* body-centered cubic Nb: r2SCAN gap spread 22 %, London penetration depth 34 nm, coherence length 16 nm, Sommerfeld coefficient with phonon enhancement 8.5 mJ/(K² mol of formula units), states of both spins at Fermi level 1.39 per eV per atom, plasma energy 9.3 eV; vs measured: Sommerfeld coefficient 7.9 mJ/(mol K²) (low-temperature calorimetry), plasma energy 7.91 eV (from infrared Drude fit, optical)
* fcc Pt: r2SCAN gap spread 66 %, London penetration depth 28 nm, coherence length 240 nm, Sommerfeld coefficient with phonon enhancement 7.7 mJ/(K² mol of formula units), states of both spins at Fermi level 2.02 per eV per atom, plasma energy 8.9 eV; vs measured: Sommerfeld coefficient 6.63 mJ/(mol K²) (low-temperature specific heat), plasma energy 5.15 eV (fcc, optical)